| compound | space group | system | functional | remark | result |
|---|---|---|---|---|---|
| orthorhombic Co2 Pt1 Ti6 | Immm, orthorhombic | - | DFT (r2SCAN) | - | volume-specific absorption cross-section σ_abs/V of a small sphere in H₂O (400–700 nm) 11 μm²/μm³; volume-specific absorption cross-section σ_abs/V of a small sphere in H₂O (700–1350 nm) 3.6 μm²/μm³ |
| triclinic Fe2 O11 V3 Zn1 | P1̄, triclinic | - | hybrid DFT (HSE06) | - | max abs(m) in Fe atomic spheres 3.90 μ_B; max abs(m) in O atomic spheres 0.11 μ_B |
| Ge2SeS | P21/m | S vacancy, in the growth that favours it most | r2SCAN+rVV10 with HSE06 band edges | - | formation energy in the +2 charge state with the Fermi level at the valence band maximum 1.02 eV; formation energy in the +1 charge state with the Fermi level at the valence band maximum 1.48 eV; formation energy in the 0 charge state with the Fermi level at the valence band maximum 1.80 eV |
| Ga6Al2NP7 | Pm | neutral Ga vacancy (site 4 of 6), 32-atom cell, from the pure elements | MACE-MPA-0 (machine-learned potential) | - | ΔEf 3.06 eV |
| triclinic Li8 Mn2 O11 Pa2 | P1, triclinic | - | r2SCAN+U | - | m*h (∥ [110]) 2.8 m₀; hole mass along an axis tilted 6° from [11̄0] 15 m₀ |
| orthorhombic ordered In₀.₇₅Ga₀.₂₅S | Cmcm, orthorhombic | - | DFT (PBEsol) | - | S-wave velocity of the polycrystalline material 1.611 km/s; Debye temperature derived from elastic moduli 185.1 K |
| monoclinic C1 Mn2 Si2 Th2 | C2/m, monoclinic | - | DFT (r2SCAN) | - | magnitude of ms(Mn) with SOC 2.64 μ_B |
| tetragonal F1 O10 Rb2 Sc1 Si4 | I4/m, tetragonal | - | DFT (r2SCAN) | - | Fröhlich α (electrons) 2.69; Eb (electron polaron) 177 meV; electron effective mass including polaronic renormalisation 0.89 m₀; hole Fröhlich coupling constant 7.85; ⟨ħω_LO⟩ 63 meV |
| tetragonal Au1 Fe2 Ga1 Te4 | I4̄2m, tetragonal | - | r2SCAN+rVV10 | - | magnetization M 0.00 μB/atom |
| monoclinic Na1 O4 V2 | C2/c, monoclinic | - | PBE+U | - | enthalpy of formation -2.37 eV per atom |
| tetragonal Ga1 Ru5 V4 | P4/mmm, tetragonal | - | DFT (r2SCAN) | - | Ga 4p electron count per atom (filled states) 2.2; centroid of the occupied Ga 4p PDOS (EF = 0) -4.40 eV |
| Sr2Mg0.25Ca0.75WO6 | I4/m | random alloy | hybrid DFT (HSE06) | The cell didn't keep the structure that is given, since the atoms of one kind of site moved 0.35 Å together, so its values are those of a distorted form | calculated bandgap 4.61 eV |
| Sc2TaCo2 | Immm | - | DFT (r2SCAN) | - | bulk modulus B 118 GPa |
| Rb3Pb2PuS6 | C2/m | - | r2SCAN+rVV10 | - | Rb 4p electron count per atom (filled states) 6.0; DOS-weighted average of E − E_VBM over occupied Rb 4p states -10.80 eV; Pb 6s electron count per atom (filled states) 1.9; DOS-weighted average of E − E_VBM over occupied Pb 6s states -6.60 eV; Pb 6p electron count per atom (filled states) 1.5; Pu 6d electron count per atom (filled states) 2.6 |
| rhombohedral Au4 La1 Sc1 Zn2 | R3̄m, rhombohedral | - | DFT (r2SCAN) | - | ε2^inter(0.5 eV) 108; ε2^inter(0.75 eV) 52; ε2^inter(1 eV) 31; ε2^inter(1.25 eV) 28; ε2^inter(1.5 eV) 19; ε2^inter(2 eV) 11 |
| Ag2GeS2Te | Imm2 | - | DFT (r2SCAN) | - | volume per atom 25.3 Å³/atom |